DFT results

formula	symmetry	functional	result
TlErSe2	R-3m	r²SCAN+rVV10	vib. entropy (50 K) 38.0 J/(mol K); vib. entropy (100 K) 85.6 J/(mol K); vib. entropy (200 K) 147.2 J/(mol K); vib. entropy (298 K) 185.6 J/(mol K); vib. entropy (600 K) 254.4 J/(mol K); vib. entropy (1000 K) 305.2 J/(mol K)
tetragonal La4TaN5	I4	DFT (r2SCAN)	energy above the ground-state hull 29 meV atom⁻¹; cohesion energy 6.26 eV atom⁻¹; D(EF) 0.32 per eV per atom; band value of the electronic specific heat coefficient 7.5 mJ/(mol K²); mass density 7.96 g/cc; ΔEf with SOC -1.494 eV atom⁻¹